Simulation summary

V<sub>2</sub>Ir<sub>3</sub>Pt<sub>3</sub> [P-6m2] by r2SCAN meta-GGA -> magnetic moment 0.70 μB per formula unit
trigonal VWS₃Se [P3m1] by rVV10 (remark: another spin order may be lower) -> magnetic moment per formula unit 0.85 μB
LuTi<sub>5</sub>Pt<sub>5</sub>AuGe<sub>6</sub> [R3m] by r2SCAN meta-GGA -> net magnetic moment per formula unit 0.00 μB
Ba<sub>2</sub>YNi<sub>4</sub>O<sub>8</sub> [Cmmm] by r2SCAN meta-GGA (remark: another spin order may be lower) -> net magnetic moment 3.84 μB/formula unit
La<sub>2</sub>Cu<sub>2</sub>MgO<sub>6</sub> [I4/mmm] by r2SCAN+U -> total spin moment 0.00 μB per formula unit
CuCo [R-3m] by DFT-LDA (remark: other calculations of this phase find no net moment) -> magnetic moment per formula unit 1.52 μB
Ti5SiSb2 [Pnma] by r2SCAN meta-GGA -> net magnetic moment 0.00 μB per formula unit
LuCo<sub>3</sub> [R-3m] by BEEF-vdW -> total spin moment per formula unit 3.79 μB
Y<sub>2</sub>NH<sub>2</sub> [P-3m1] by DFT (PBE) -> net magnetic moment 0.00 μB per formula unit
Ti<sub>2</sub>RuCu [P4/mmm] by r2SCAN meta-GGA -> total magnetic moment per formula unit 0.00 μB
Cd3Zr2O7 [Cmc21] by HSE06 hybrid DFT -> total magnetic moment 0.00 μB/formula unit
Li2RhPb [F-43m] by r2SCAN+rVV10 -> total spin moment 0.00 μB per formula unit
SrEuPt<sub>2</sub>Ge<sub>6</sub> [Amm2] by HISS (remark: another spin order may be lower) -> net magnetic moment 6.97 μB/formula unit
TlPbTiBr<sub>6</sub> [P1] by r2SCAN+U+rVV10 -> net moment per formula unit 1.00 μB
Ti<sub>2</sub>RhH<sub>2</sub> [I4/mmm] by r2SCAN+D3 -> total magnetic moment 0.61 μB/formula unit
MgZr3N [Pm-3m] by r2SCAN meta-GGA -> total magnetic moment per formula unit 0.00 μB